According to r2SCAN+rVV10, Rb2CuCrSe4 (space group Fddd) has an E above hull of 56 meV atom⁻¹, an E_coh of 3.40 eV atom⁻¹, an electronic density of states at the Fermi level N(E_F) of 0.45 per eV per atom, an unrenormalised electronic heat capacity coefficient of 8.40 mJ/(mol K²) and a density of 4.42 g/cm3.
According to DFT-r2SCAN, AuTa4C2P (space group P-6m2) has an E above hull of 36 meV atom⁻¹, an E_coh of 7.40 eV atom⁻¹, an electronic density of states at the Fermi level N(E_F) of 0.36 per eV per atom, an unrenormalised electronic heat capacity coefficient of 6.72 mJ/(mol K²), a density of 14.34 g/cm3 and a heat of formation with spin-orbit effects included of -0.670 eV atom⁻¹.
At the DFT-r2SCAN level, Mo2RuAl intermetallic (space group Immm) shows an E above hull of 65 meV atom⁻¹, an E_coh of 5.60 eV atom⁻¹, an electronic density of states at the Fermi level N(E_F) of 0.44 per eV per atom, an unrenormalised electronic heat capacity coefficient of 4.16 mJ/(mol K²) and a density of 9.14 g/cm3.
At the DFT-r2SCAN level, Hf2WB6 (space group P6/mmm) shows an E above hull of 106 meV atom⁻¹, an E_coh of 7.16 eV atom⁻¹, an electronic density of states at the Fermi level N(E_F) of 0.26 per eV per atom, an unrenormalised electronic heat capacity coefficient of 5.40 mJ/(mol K²), a density of 11.81 g/cm3 and a heat of formation with spin-orbit effects included of -0.723 eV atom⁻¹.
According to r2SCAN+rVV10, amorphous As10Sb21Se69 (remark: a learned potential made the glass) has a S_vib at T = 300 K of 5.34 k_B per atom and a zero-point vibrational energy (ZPVE) of 23.1 meV atom⁻¹.
According to DFT-r2SCAN, the lanthanum gallium germanide La4Ga2Ge5 (space group P2/m) has an E above hull of 35 meV atom⁻¹, an E_coh of 4.54 eV atom⁻¹, an electronic density of states at the Fermi level N(E_F) of 0.34 per eV per atom, an unrenormalised electronic heat capacity coefficient of 8.8 mJ/(mol K²) and a density of 6.52 g/cm3.
At the DFT-r2SCAN level, the bismuth iridium oxide Bi2IrO6 (space group Pc) shows a phonon entropy at 50 K of 24.3 J/(mol K), a phonon entropy at 100 K of 68.4 J/(mol K), a phonon entropy at 200 K of 151.2 J/(mol K), a phonon entropy at 298 K of 218.7 J/(mol K), a phonon entropy at 600 K of 357.3 J/(mol K) and a phonon entropy at 1000 K of 468.0 J/(mol K).
According to DFT-r2SCAN, the barium magnesium manganese sulfide BaMgMnS3 (space group Cmcm) has an isochoric heat capacity C_V at T = 50 K of 40.8 J/(mol K), an isochoric heat capacity C_V at T = 100 K of 88.2 J/(mol K), an isochoric heat capacity C_V at T = 200 K of 127.2 J/(mol K), an isochoric heat capacity C_V at T = 298 K of 138.6 J/(mol K), an isochoric heat capacity C_V at T = 600 K of 147.0 J/(mol K) and an isochoric heat capacity C_V at T = 1000 K of 148.8 J/(mol K).
When Ni3Al (Cu3Au type, Pm-3m) is measured, the Sommerfeld coefficient is 10.74 ×10⁻⁴ k_B/K per atom (zero field, fit with T^2 ln T spin-fluctuation term, heat capacity). According to PBEsol+DMFT, Ni3Al (space group Fm-3m) has an electronic specific heat coefficient C_el/T of 7.140 mJ/(mol K²).
At the r2SCAN+rVV10 level, La2MgS4 (space group Pnma) shows an isochoric heat capacity C_V at T = 50 K of 46.9 J/(mol K), an isochoric heat capacity C_V at T = 100 K of 100.8 J/(mol K), an isochoric heat capacity C_V at T = 200 K of 147.0 J/(mol K), an isochoric heat capacity C_V at T = 298 K of 161.0 J/(mol K), an isochoric heat capacity C_V at T = 600 K of 170.8 J/(mol K) and an isochoric heat capacity C_V at T = 1000 K of 173.6 J/(mol K).
At the r2SCAN+rVV10 level, the silver gold tin selenide Ag2AuSnSe4 (space group I-42m) shows an E above hull of 104 meV atom⁻¹, an E_coh of 3.19 eV atom⁻¹, an electronic density of states at the Fermi level N(E_F) of 0.59 per eV per atom, an unrenormalised electronic heat capacity coefficient of 11.04 mJ/(mol K²), a density of 6.63 g/cm3 and a heat of formation with spin-orbit effects included of -0.135 eV atom⁻¹.
According to PBEsol+DMFT, the (001) face of Ti2Au intermetallic (space group I4/mmm) (5.6 Å film) has an electronic specific heat coefficient C_el/T of 36.39 mJ/(mol K²).
According to DFT-r2SCAN, the hafnium zinc antimonide Hf5ZnSb3 (space group P63/mcm) has a phonon entropy at 50 K of 41.4 J/(mol K), a phonon entropy at 100 K of 130.5 J/(mol K), a phonon entropy at 200 K of 261.9 J/(mol K), a phonon entropy at 298 K of 346.5 J/(mol K), a phonon entropy at 600 K of 500.4 J/(mol K) and a phonon entropy at 1000 K of 613.8 J/(mol K).
According to DFT-r2SCAN, Ru2Al9 intermetallic (space group P21/c) has an E above hull of 60 meV atom⁻¹, an E_coh of 4.46 eV atom⁻¹, an electronic density of states at the Fermi level N(E_F) of 0.38 per eV per atom, an unrenormalised electronic heat capacity coefficient of 10.0 mJ/(mol K²) and a density of 4.15 g/cm3.
At the DFT-r2SCAN level, Y6PdS4 (space group Cmcm) shows an E above hull of 0.0 meV atom⁻¹, an E_coh of 5.54 eV atom⁻¹, an electronic density of states at the Fermi level N(E_F) of 0.47 per eV per atom, an unrenormalised electronic heat capacity coefficient of 12.1 mJ/(mol K²) and a density of 5.07 g/cm3.
At the DFT-r2SCAN level, V3Fe2Ga2 intermetallic (space group R-3m) shows an E above hull of 66 meV atom⁻¹, an E_coh of 4.31 eV atom⁻¹, an electronic density of states at the Fermi level N(E_F) of 0.54 per eV per atom, an unrenormalised electronic heat capacity coefficient of 8.89 mJ/(mol K²) and a density of 7.44 g/cm3.
At the DFT-r2SCAN level, Zr2CuAl intermetallic (space group Amm2) shows an E above hull of 83 meV atom⁻¹, an E_coh of 5.01 eV atom⁻¹, an electronic density of states at the Fermi level N(E_F) of 1.05 per eV per atom, an unrenormalised electronic heat capacity coefficient of 9.88 mJ/(mol K²) and a density of 6.07 g/cm3.
At the DFT-r2SCAN level, RhO(OH) (space group Pmn21) shows a phonon entropy at 50 K of 1.2 J/(mol K), a phonon entropy at 100 K of 7.2 J/(mol K), a phonon entropy at 200 K of 25.2 J/(mol K), a phonon entropy at 298 K of 43.6 J/(mol K), a phonon entropy at 600 K of 89.6 J/(mol K) and a phonon entropy at 1000 K of 132.0 J/(mol K).
At the r2SCAN+rVV10 level, Cs3Sn2Br9 (space group P-3m1) shows an E above hull of 12 meV atom⁻¹, an E_coh of 3.02 eV atom⁻¹, an electronic density of states at the Fermi level N(E_F) of 0.02 per eV per atom, an unrenormalised electronic heat capacity coefficient of 0.8 mJ/(mol K²), a density of 4.55 g/cm3 and a heat of formation with spin-orbit effects included of -1.406 eV atom⁻¹.
At the DFT-r2SCAN level, NbPdAuZn (space group P4mm) shows an E above hull of 67 meV atom⁻¹, an E_coh of 4.18 eV atom⁻¹, an electronic density of states at the Fermi level N(E_F) of 0.48 per eV per atom, an unrenormalised electronic heat capacity coefficient of 4.56 mJ/(mol K²), a density of 12.19 g/cm3 and a heat of formation with spin-orbit effects included of -0.334 eV atom⁻¹.
According to DFT-r2SCAN, NiAu5Zn6 intermetallic (space group Immm) has an E above hull of 32 meV atom⁻¹, an E_coh of 2.75 eV atom⁻¹, an electronic density of states at the Fermi level N(E_F) of 0.27 per eV per atom, an unrenormalised electronic heat capacity coefficient of 7.6 mJ/(mol K²), a density of 13.27 g/cm3 and a heat of formation with spin-orbit effects included of -0.210 eV atom⁻¹.
According to DFT-r2SCAN, Sr2MgAg3 (space group Fmmm) has an E above hull of 62 meV atom⁻¹, an E_coh of 2.52 eV atom⁻¹, an electronic density of states at the Fermi level N(E_F) of 0.53 per eV per atom, an unrenormalised electronic heat capacity coefficient of 7.44 mJ/(mol K²) and a density of 5.17 g/cm3.
According to DFT-r2SCAN, Ni7Pt intermetallic (space group Fm-3m) has a phonon entropy at 50 K of 12.8 J/(mol K), a phonon entropy at 100 K of 61.6 J/(mol K), a phonon entropy at 200 K of 160.8 J/(mol K), a phonon entropy at 298 K of 232.0 J/(mol K), a phonon entropy at 600 K of 365.6 J/(mol K) and a phonon entropy at 1000 K of 466.4 J/(mol K).
According to r2SCAN+rVV10, Sc2SbTe (space group P63/mmc) has an E above hull of 0.0 meV atom⁻¹, an E_coh of 4.72 eV atom⁻¹, an electronic density of states at the Fermi level N(E_F) of 0.61 per eV per atom, an unrenormalised electronic heat capacity coefficient of 5.76 mJ/(mol K²), a density of 5.58 g/cm3 and a heat of formation with spin-orbit effects included of -1.282 eV atom⁻¹.